When Ba₅Pt₂Au intermetallic [Cmcm] is calculated with r²SCAN, the Ba 5d projected DOS at the Fermi level (states/eV per Ba atom) is 0.41, the Pt 5d projected DOS at the Fermi level (states/eV per Pt atom) is 0.032 and the Au 5d projected DOS at the Fermi level (states/eV per Au atom) is 0.013.
We ran r²SCAN on the erbium platinum fluoride ErPtF₇ [P2₁/c] and found that its mean atomic volume is 13.6 Å³ per atom.
We ran r²SCAN on NaLaTi2O6 [Pmc21] and found that its formation energy per atom is -3.34 eV atom⁻¹.
We ran r2SCAN with HSE06 band edges on a thulium-for-samarium substitution in O₅S₂Sm₂Ti₂ [I4/mmm] (Δμ at the growth limit of lowest defect ΔHf) and found that its E_form at the VBM (q = +1) is -0.05 eV and its E_form at the VBM (q = 0) is 0.05 eV.
When the lithium barium technetium chloride Li₂BaTcCl₈ [P1̄] is calculated with r2SCAN+rVV10, the total magnetic moment per atom is 0.00 μB/atom.
We ran r²SCAN on FeIr₂ intermetallic [I4/mmm] and found that its computed band gap in the presence of spin-orbit coupling is 0.00 eV.
We ran r2SCAN + spin-orbit coupling on holes in NaZnP [P4/nmm] (remark: The undoped crystal's own electrons and holes change the coefficient by 10 μV/K or more up to 10¹⁸ per cm³ at 900 K, and the second set's often at heavier doping and lower temperature too. Those values hang on the gap, and on giving electrons and holes the same relaxation time. r2SCAN usually makes a gap too narrow. HSE06 gives these bands a gap of 1.75 eV) and found that its maximum S²σ/τ at 300 K is 26 ×10¹⁰ W/(m K² s), its maximum S²σ/τ at 600 K is 66 ×10¹⁰ W/(m K² s) and its maximum S²σ/τ at 900 K is 96 ×10¹⁰ W/(m K² s).
We ran HSE06 on I4̄2d ZnSnAs₂(110) grown on P4̄m2 AlInAs₂(100) [zincblende (110)] (remark: not checked against measurements) and found that its VBO (film relative to the substrate) is 0.28 eV and its CBO (film relative to the substrate) is -0.47 eV.
We ran r2SCAN+rVV10 on the indium tin sulfide In₂Sn₂S₅ [C2/m] and found that its electric field gradient (EFG) Vzz at indium nuclei is 13.2 ×10²¹ V/m², its In quadrupolar asymmetry parameter ηQ is 0.72, its abs(CQ) for In is 246 MHz, its highest pure quadrupole resonance frequency of indium is 39.2 MHz, its electric field gradient (EFG) Vzz at tin nuclei is -7.95 ×10²¹ V/m² and its Sn quadrupolar asymmetry parameter ηQ is 0.09.
When CdS [P42/mnm] (-1.2% uniaxial strain along [110]) is calculated with r2SCAN+D4, the orientationally averaged electronic relative permittivity εr,∞ is 5.173 and the orientationally averaged refractive index in the long-wavelength limit is 2.274. Experiment gives unstrained CdS (P63mc) an electronic permittivity of 5.26 and a refractive index of 2.44.
When Ba₂Pd₄AuGa₃ intermetallic [P4̄m2] is calculated with r²SCAN, the ε″ (interband, 3 eV) is 8.2 and the ε″ (interband, 5 eV) is 4.9.
We ran r2SCAN+U on the calcium manganese fluoride CaMnF₆ [C2/m] and found that its Neel temperature is 0.58 K, its molecular-field ordering temperature is 1.0 K, its Weiss constant θ is -1.8 K, its magnon band width is 0.24 meV, its largest spin-wave velocity is 0.14 km s⁻¹ and its minimum magnon velocity v_min is 0.05 km s⁻¹.
We ran r²SCAN on the scandium cobalt zinc boride Sc₂Co₅ZnB₂ [P4/mbm] and found that its abs(CQ) for Zn is 4.78 MHz, its highest pure quadrupole resonance frequency of zinc is 1.43 MHz, its electric field gradient (EFG) Vzz at boron nuclei is 0.19 ×10²¹ V/m², its B quadrupolar asymmetry parameter ηQ is 0.28, its abs(CQ) for B is 0.190 MHz and its highest pure quadrupole resonance frequency of boron is 0.096 MHz.
We ran G₀W₀@r2SCAN on IrAl4 [C2/m] and found that its G0W0 quasiparticle lifetime of electrons 2 eV above the Fermi level is 16.9 fs, its inelastic mean free path of electrons at 2 eV from one-shot GW is 10.2 nm, its inelastic mean free path of electrons at 5 eV from one-shot GW is 2.9 nm, its quasihole lifetime at 2 eV from one-shot GW is 8.9 fs and its G0W0 hole inelastic mean free path at 2 eV is 4.9 nm.
We ran r2SCAN with HSE06 band edges on YIn3 on Si(111) (remark: this method failed its lab check) and found that its n-SBH is 0.26 eV and its p-SBH is 0.86 eV.
We ran r²SCAN on the (001) face of yttrium indium oxide Y₄In₂O [I4/mmm] (Y-terminated, with In beneath) and found that its work function Φ is 3.18 eV.
We ran r²SCAN on RbCmW₂O₈ [C2/c] and found that its average electron effective mass is 4.00 m₀.
When the cesium scandium uranium sulfide Cs₃Sc₂US₆ [C2/m] is calculated with r2SCAN+rVV10, the electric field gradient (EFG) Vzz at scandium nuclei is 0.48 ×10²¹ V/m², the Sc quadrupolar asymmetry parameter ηQ is 0.15, the abs(CQ) for Sc is 2.53 MHz and the highest pure quadrupole resonance frequency of scandium is 0.541 MHz.
We ran r2SCAN+rVV10 on Cl₆ILi [C2/m] and found that its average electron effective mass is 1.10 m₀.
We ran r²SCAN on AuIrRhZn₃Zr₃ [P6̄] (remark: metallic, and in good metals electrons carry most of the heat) and found that its ratio of bulk modulus to shear modulus is 2.80, its vl is 4.65 km s⁻¹, its transverse sound velocity is 2.29 km s⁻¹, its mean sound velocity vm is 2.57 km s⁻¹, its T_Debye is 296 K and its minimal lattice thermal conductivity (k_min) is 0.77 W/mK.
When WMoB2 [I-4m2] is calculated with r²SCAN, the D(EF) with spin-orbit interaction is 0.30 per eV per atom.
We ran r²SCAN on YNi2 [Fd-3m] (remark: without LO-TO splitting) and found that its top zone-centre optical mode is 251 cm^-1.
We ran r²SCAN on BiCaNSr₂ [P4/mmm] and found that its mean atomic volume is 26.9 Å³ per atom.
We ran r²SCAN on Sr₃Zn₂In intermetallic [Cmmm] and found that its L* (CIELAB colour) is 82, its CIE a* is 0.00, its yellowness (b*) is -1 and its chroma in the CIE L*a*b* colour space is 1.